Calculated properties

When Hf2ZrTiO8 in Cmm2 is calculated with CHGNet 0.3.0 (machine-learned potential), the volume of the conventional unit cell is 296.3 Å³ and the number of atoms in the cell is 24.
When RuWO5 (ruthenium tungsten oxide) in Amm2 is calculated with r2SCAN, the cell volume V (14 atoms) is 179.8 Å³.
We ran PBEsol on CaTi2NbIn2 in P4/mmm and found that its volume of the unit cell (6 atoms) is 123.1 Å³.
We ran r2SCAN on Li5BO4 in Pmmn and found that its unit-cell volume is 158.6 Å³ and its number of formula units Z is 2.
When B19 TiAu martensite is calculated with r2SCAN, the unit cell volume (4 atoms) is 67.42 Å³.
We ran r2SCAN on Ca3Y2ScSe6 (calcium yttrium scandium selenide) in C2/m and found that its volume of the conventional unit cell (24 atoms) is 579.6 Å³.
When LaYCu2Sb4 (lanthanum yttrium copper antimonide) in P4mm is calculated with PBEsol, the volume of the conventional unit cell (8 atoms) is 183.9 Å³.
When BaTiO3 (BTO) in Pm is calculated with PBE+U, the volume of the conventional unit cell (Z = 1) is 66.82 Å³ and the volume per atom is 13.36 Å³.
We ran LDA on the Ba-Sn compound Ba3Sn2 in P4_32_12 and found that its unit-cell volume is 735.3 Å³ and its number of formula units Z is 4.
When PbHg3Te4 (lead mercury telluride) in P-43m is calculated with HSE06, the unit-cell volume is 308.5 Å³ and the number of atoms in the cell is 8.
We ran r2SCAN on Zn2MoO5 in Ama2 and found that its volume of the conventional unit cell (32 atoms) is 389.4 Å³ and its volume per atom is 12.17 Å³.
When the Eu-Cu-Zn-Ga compound Eu2Cu12Zn3Ga2 in R-3m is calculated with PBE+U, the conventional cell volume (hexagonal axes, 57 atoms) is 873.8 Å³.